Simulation summary

1. Pt8 Sb1 Y2 (space group Amm2, no. 38): DFT-r2SCAN energy above the ground-state hull 88 meV atom⁻¹, cohesive energy E$_{c}$ 5.90 eV/atom, D(E$_{F}$) 0.42 per eV per atom, bare Sommerfeld coefficient 10.8 mJ/(mol K²), density ρ 14.59 g/cm^3, energy of formation including the spin-orbit interaction -0.760 eV/atom
2. Ge13 Rh4 Tb3 (space group Pm$\bar{3}$n, no. 223): DFT-r2SCAN energy above the ground-state hull 75 meV atom⁻¹, D(E$_{F}$) 0.27 per eV per atom, bare Sommerfeld coefficient 12.8 mJ/(mol K²), density ρ 8.44 g/cm^3